First-principles data

At the r²SCAN level, a dilute Sc solute in Y3Rh [Pnma] (remark: it replaces Y; with a chemical potential of -0.05 eV for the replaced atom) shows a solution energy E_sol (elemental solute reference) of 0.02 eV.

According to r²SCAN, monoclinic Pd-Pt-Bi compound Pd8Pt2Bi [C2/m] has a N(EF) of 1.10 per eV per atom.

At the r²SCAN+rVV10 with HSE06 band edges level, a molybdenum disilicide (001)/germanium difluoride (011) stack (remark: this method failed a lab check: a barrier's change between two metals on one substrate) shows a ΦBn of 2.99 eV and a ΦBp of 2.15 eV.

At the r²SCAN+rVV10 level, triclinic C20H14BrClN2O2 [P-1] shows a theoretical Eg of 2.62 eV.

According to HSE06+D3(BJ), Rh at the Pt position (Rh_Pt) (site 1 of 2) in trigonal VPt3S8 (vanadium platinum sulfide) [P-3m1] (site fraction 1/9) has a near-Fermi-level density of states (DOS, window half-width ≈ 0.4 eV) of 0.167 states/eV per atom, a spin polarisation near the Fermi level of 43.58 %, a net spin magnetic moment per cell of 3.088 Bohr magnetons and a largest local magnetic moment (spin contribution) of 1.197 Bohr magnetons.

According to r²SCAN + SOC, conduction-band electrons in monoclinic Sr2PtTeO6 [C2/m] has an absolute Seebeck coefficient S(T = 300 K) at doping level N = 1e+18 cm⁻³ of -685 μV/K, an absolute Seebeck coefficient S(T = 300 K) at doping level N = 1e+19 cm⁻³ of -486 μV/K, an absolute Seebeck coefficient S(T = 300 K) at doping level N = 1e+20 cm⁻³ of -290 μV/K and an absolute Seebeck coefficient S(T = 300 K) at doping level N = 1e+21 cm⁻³ of -107 μV/K.

According to r²SCAN, Ru2Zn3 [P4132] has a N(EF) of 0.39 per eV per atom.

According to r²SCAN shifted to the HSE06 gap + SOC, tetragonal Cs2PbBrCl3 [I4mm] has a refractive index in the long-wavelength limit of 1.84, an ε∞ of 3.39, a refractive index n (λ = 589 nm) of 1.98, an optical anisotropy Δn in the long-wavelength limit of 0.028, a birefringence value (Δn) at λ = 589 nm of 0.120 and a lowest photon energy with direct absorption coefficient α_dir ≥ 1 μm⁻¹ of 2.35 eV.

According to r²SCAN + SOC, Sr2CrSbO6 [Fm-3m] has a Cr orbital moment for magnetization along the c axis of -0.032 Bohr magnetons and a Cr orbital magnetic moment (spin quantization axis along a) of -0.032 Bohr magnetons.

According to HSE, rhombohedral Sc-Zn-Al compound Sc4Zn3Al [R-3m] (remark: doubtful: it includes the strain energy of another functional's geometry) has a formation enthalpy of -0.43 eV per atom.

According to PET-MAD-S 1.6 (machine-learned potential), orthorhombic Mg-Sc-Pd compound MgScPd2 [Cmmm] has a formation enthalpy of -0.83 eV per atom.

At the r²SCAN level, trigonal La3Al4Si6 (lanthanum aluminum silicide) [P-3m1] shows a ρ of 4.07 g/cc, an energy above the lowest-energy combination of other phases of 1 meV per atom, an atomisation energy per atom of 4.69 eV per atom and a DOS(EF) of 0.34 per eV per atom.